- Immm Ti3B4(001)/Fm-3m Pd(111) interface: r2SCAN+rVV10 work per unit area to separate the interface into two free surfaces 4.53 J m⁻², d_min (film–substrate) 2.38 angstrom, work function of Ti3B4 minus that of Pd -1.55 eV
- P42/mnm SnO2(100)/R-3c Ga2O3(10-11) interface: r2SCAN+rVV10 work per unit area to separate the interface into two free surfaces 1.64 J m⁻², d_min (film–substrate) 1.88 angstrom, interface dipole potential step ΔV 0.301 eV
- Bi(0001) on Mo2N(100) (anti-anatase structure): r2SCAN+rVV10 reversible work per unit area to separate the interface into two free surfaces 1.20 J m⁻², Wad (capped at 2γ_metal) 0.62 J m⁻², wetting angle θ 0 deg, interfacial distance 2.51 angstrom
- P-3m1 SrMg2As2(0001)/Fm-3m CeO2(111) interface: r2SCAN+rVV10 work per unit area to separate the interface into two free surfaces 0.904 J m⁻², d_min (film–substrate) 2.02 angstrom, interface dipole potential step ΔV -0.347 eV
- Pm-3m Ba3SnO(110) on Immm Ti3B4(001): r2SCAN+rVV10 work per unit area to separate the interface into two free surfaces 0.96 J m⁻², d_min (film–substrate) 2.70 angstrom, work function of Ba3SnO minus that of Ti3B4 -2.13 eV
- Cm InGa3N4(010) [wurtzite (11-20)]/Cm AlGa3N4(010) [wurtzite (11-20)] interface: r2SCAN+rVV10 work per unit area to separate the interface into two free surfaces 4.41 J m⁻², d_min (film–substrate) 1.85 angstrom, interface dipole potential step ΔV -0.185 eV
- Pnma BaCO3(100)/F-43m InSb(111)A interface: r2SCAN+rVV10 work per unit area to separate the interface into two free surfaces 0.46 J m⁻², d_min (film–substrate) 2.29 angstrom
- I4/mcm Pt3Ge(112) on P-4m2 Si3Ge(112) [diamond structure (110)]: r2SCAN+rVV10 (remark: this method failed a lab check: work of separation) work per unit area to separate the interface into two free surfaces 3.29 J m⁻²
- Ia-3 Lu2O3(110)/Ia-3 Sc2O3(110) interface: r2SCAN+rVV10 work per unit area to separate the interface into two free surfaces 3.51 J m⁻², d_min (film–substrate) 2.11 angstrom, interface dipole potential step ΔV -0.69 eV
- Pm-3m ThRh3(100) on Fm-3m CrN(100): r2SCAN+rVV10 (remark: this method failed a lab check: work of separation) work per unit area to separate the interface into two free surfaces 3.53 J m⁻²
- P63/mmc Mg(0001)/I4/mcm W2B(101) interface: r2SCAN+rVV10 work per unit area to separate the interface into two free surfaces 2.88 J m⁻², d_min (film–substrate) 2.36 angstrom, work function of Mg minus that of W2B -0.584 eV
- P42/mnm SnO2(100)/Cmc21 Zn2PN3(100) interface: r2SCAN+rVV10 work per unit area to separate the interface into two free surfaces 0.609 J m⁻², d_min (film–substrate) 2.07 angstrom, interface dipole potential step ΔV 0.882 eV
- C2/m Y2Si2O7(110)/Fd-3m Ge(111) interface: r2SCAN+rVV10 work per unit area to separate the interface into two free surfaces 0.822 J m⁻², d_min (film–substrate) 1.93 angstrom, interface dipole potential step ΔV -1.04 eV
- P41212 TeO2(110)/I-42d CuGaSe2(101) interface: r2SCAN+rVV10 work per unit area to separate the interface into two free surfaces 0.543 J m⁻², d_min (film–substrate) 1.89 angstrom, interface dipole potential step ΔV -0.773 eV
- Cm AlGa3N4(010) [wurtzite (11-20)]/Pm-3m LaAlO3(100) interface: r2SCAN+rVV10 work per unit area to separate the interface into two free surfaces 2.74 J m⁻², d_min (film–substrate) 1.86 angstrom, interface dipole potential step ΔV 1.14 eV
- Cr(110)/YF3(111) interface: r2SCAN+rVV10 (remark: this method failed a lab check: a work of adhesion's change between two substrates) reversible work per unit area to separate the interface into two free surfaces 1.01 J m⁻², Wad (capped at 2γ_metal) 1.01 J m⁻², wetting angle θ 133 deg